Computed values

Task: estimate the r²SCAN result for Zr2Al3 (Fdd2).
Answer: total magnetic moment per atom 0.00 Bohr magnetons per atom

Task: estimate the r²SCAN result for Re3Be2Si4 (C2).
Answer: total magnetic moment per atom 0.00 Bohr magnetons per atom

Task: estimate the r²SCAN result for Cu4CaSrAs4 (P4mm, No. 99).
Answer: total magnetic moment per atom 0.00 Bohr magnetons per atom

Task: estimate the r2SCAN+rVV10 result for AlNiSi2 (P3m1, No. 156).
Answer: total magnetic moment per atom 0.00 Bohr magnetons per atom

Q: What does r²SCAN give for TaGeAs (P4/nmm, No. 129)?
A: The total magnetic moment per atom is 0.00 Bohr magnetons per atom.

Task: estimate the r²SCAN result for RuV2Si (F-43m, No. 216).
Answer: total magnetic moment per atom 0.49 Bohr magnetons per atom

Task: estimate the r2SCAN+rVV10 result for PtBaH4 (P2_1/c, No. 14).
Answer: total magnetic moment per atom 0.00 Bohr magnetons per atom

Task: estimate the r²SCAN result for Al8Fe4V (I4/mmm, No. 139).
Answer: total magnetic moment per atom 0.36 Bohr magnetons per atom

Q: What does r²SCAN give for Al2MgSe4 (R-3m, No. 166)?
A: The total magnetic moment per atom is 0.00 Bohr magnetons per atom.

Q: What does vdW-DF3-opt2 give for RbCsO (R-3m, No. 166)?
A: The total magnetic moment per atom is 0.00 Bohr magnetons per atom.

Q: What does r²SCAN give for Mn3SbN (P-4m2, No. 115)?
A: The total magnetic moment per atom is 0.00 Bohr magnetons per atom.

Q: What does HSE give for PtHgSeS (Cm, No. 8)?
A: The total magnetic moment per atom is 0.00 Bohr magnetons per atom.